Computed values

Formula  Space group  System  Theory  Remark  Result
CuIn2Te4  C2/m  -  r2SCAN+rVV10  -  orbital-resolved DOS at EF for Cu 3d (eV⁻¹ per Cu atom) 0.22; orbital-resolved DOS at EF for In 5s (eV⁻¹ per In atom) 0.034; orbital-resolved DOS at EF for In 5p (eV⁻¹ per In atom) 0.032; orbital-resolved DOS at EF for Te 5s (eV⁻¹ per Te atom) 0.012; orbital-resolved DOS at EF for Te 5p (eV⁻¹ per Te atom) 0.23
SnSb11  P3m1  -  r2SCAN+rVV10  -  orbital-resolved DOS at EF for Sn 5s (eV⁻¹ per Sn atom) 0.071; orbital-resolved DOS at EF for Sn 5p (eV⁻¹ per Sn atom) 0.25; orbital-resolved DOS at EF for Sb 5s (eV⁻¹ per Sb atom) 0.036; orbital-resolved DOS at EF for Sb 5p (eV⁻¹ per Sb atom) 0.20
LiSr2NS  P4/mmm  -  DFT-PBEsol  -  lowest optical-branch frequency at the BZ center (negative for an imaginary mode) 22.28 cm^-1
Fe5IrSi2  P-4m2  -  DFT-r2SCAN  -  orbital-resolved DOS at EF for Fe 3d (eV⁻¹ per Fe atom) 0.71; orbital-resolved DOS at EF for Ir 5d (eV⁻¹ per Ir atom) 0.55; orbital-resolved DOS at EF for Si 3p (eV⁻¹ per Si atom) 0.20
strontium hafnium sulfide  No. 12  -  DFT-r2SCAN  -  conduction-band density-of-states effective mass 1.3 m_0; conduction band effective density of states Nc at 300 K 3.5e+19 cm^-3; ΔE to next CB 0.59 eV; mh 0.85 m_0; density-of-states mass md* for holes 1.6 m_0; VB effective density of states at 300 K 5.3e+19 cm^-3
Ti2I3Br3  Pm  -  r2SCAN+U+rVV10  -  energy offset ΔE to the next same-spin valence band 0.00 eV
MnFe2Ni2  P4/mmm  -  DFT-PBEsol  doubtful: it relaxed to a cell whose proportions differ from the given one's by over 8%  ΔEf -0.01 eV atom⁻¹
SrAg2F4  Cmmm  -  r2SCAN shifted to the HSE06 gap  -  absorption threshold for vertical transitions at α = 1 μm⁻¹ 4.05 eV; calculated onset–gap separation (E_onset − E_gap) 1.12 eV; absorption threshold for vertical transitions at α = 10 μm⁻¹ 5.29 eV; direct contribution to the absorption coefficient at 589 nm 0.00 per μm; ideal PCE at 0.5 μm absorber thickness (direct transitions only) 0.2 %
SrCaPb  No. 62  (112) surface  DFT-r2SCAN  -  surface energy γ 0.69 J/m²
alpha-germanium telluride  No. 160  yttrium-for-germanium substitution  DFT-HSE06  further charges may be stable  (+/0) donor level above the valence band 0.73 eV; (+/0) donor level below the conduction band 0.00 eV
In2TiO5  Pnma  holes  r2SCAN + SOC  The holes are so heavy that they may hop rather than move in bands, which the calculation assumes  peak thermoelectric power factor per relaxation time at 600 K 20 ×10¹⁰ W/(m K² s)
Y3HfRh4  No. 123  -  DFT-r2SCAN  -  absorption cross section per unit volume of a small sphere in water from 400 to 700 nm 22 μm²/μm³; absorption cross section per unit volume of a small sphere in water from 700 to 1350 nm 6.7 μm²/μm³
BaCu4P2  No. 166  -3% biaxial strain in the (0001) plane  DFT-PBEsol  -  DOS within ~0.2 eV of EF 0.322 states/eV per atom; energy difference ΔE with respect to the unstrained lattice 21.60 meV atom⁻¹; average in-plane normal stress (+ tensile, − compressive) -7.177 GPa
Sm2O2(CN2)  No. 164  samarium interstitial, in the growth that favours it most  r2SCAN with HSE06 band edges  further charges may be stable  formation energy E_f of the defect with charge -3 for a Fermi level at the top of the valence band 18.64 eV
Pd3PtS4  No. 84  -  r2SCAN + SOC  The undoped crystal's own electrons and holes change the coefficient by 10 μV/K or more up to 10¹⁹ per cm³ at 300 K, up to 10²⁰ at 600 K and up to 10²⁰ at 900 K, and the second set's often at heavier doping and lower temperature too. Those values, of which some even have their sign reversed, hang on the gap, and on giving electrons and holes the same relaxation time. r2SCAN usually makes a gap too narrow. HSE06 gives these bands a gap of 0.76 eV  a-axis electrical conductivity per relaxation time σ/τ of the undoped material at 300 K 0.36 ×10¹⁸ per Ω m s; a-axis electrical conductivity per relaxation time σ/τ of the undoped material at 600 K 2.0 ×10¹⁸ per Ω m s; a-axis electrical conductivity per relaxation time σ/τ of the undoped material at 900 K 4.4 ×10¹⁸ per Ω m s; σc/τ (undoped, 300 K) 0.76 ×10¹⁸ per Ω m s; σc/τ (undoped, 600 K) 3.9 ×10¹⁸ per Ω m s; σc/τ (undoped, 900 K) 8.6 ×10¹⁸ per Ω m s
KMnICl2  No. 11  -  r2SCAN+U+rVV10  -  effective mass of holes at 13° to the bc-plane normal 3.0 m_0; effective hole mass along a direction tilted 13° from the c axis 7.1 m_0; hole effective mass along [010] 8.5 m_0
ScZrRuFe  No. 216  -  DFT-r2SCAN  -  ΔEf -0.31 eV atom⁻¹
LaMg2ZnP3  P63/mmc  at 300 K  DFT-r2SCAN  -  lattice contribution to the thermal conductivity 8.4 W/(m·K); isotopically pure lattice thermal conductivity 8.7 W/(m·K); phonon thermal conductivity for a grain size of 100 nm 4.9 W/(m·K); phonon thermal diffusivity Dph 5.1 mm²/s; heat capacity at constant volume (Cv) 1.65 MJ/(m³ K); Cv-weighted anharmonic phonon linewidth as % of frequency 1.2
Ag4PbBi  No. 216  -  SevenNet-l3i5 (machine-learned potential)  -  ΔEf 0.04 eV atom⁻¹
TiAg3  P63/mmc  +2% biaxial strain in the (0001) plane, other dimensions held  HSE03  -  total magnetic moment per atom 0.52 μB per atom
V3CoRh2  Cmmm  -  DFT-r2SCAN  metallic, and in good metals electrons carry most of the heat  bulk/shear modulus ratio 2.44; vl 6.06 km/s; shear-wave speed cs 3.12 km/s; mean sound speed 3.49 km/s; characteristic Debye temperature Θ 443 K; lower limit of lattice thermal conductivity 1.2 W/(m·K)
Ba3Au4In4  Immm  -  DFT-r2SCAN  -  Bader volume averaged over Ba sites 28.3 Å^3; Bader volume averaged over Au sites 32.1 Å^3; Bader volume averaged over In sites 26.6 Å^3
GaMo4Te4Se4  No. 216  -  DFT-r2SCAN  has imaginary modes  lowest phonon frequency ω_min (imaginary shown as negative) -126 cm^-1
periclase (magnesium oxide)  -  fluorine-for-oxygen substitution, in the growth that favours it most  r2SCAN with HSE06 band edges  further charges may be stable  formation energy E_f of the defect with charge +1 for a Fermi level at the top of the valence band -3.77 eV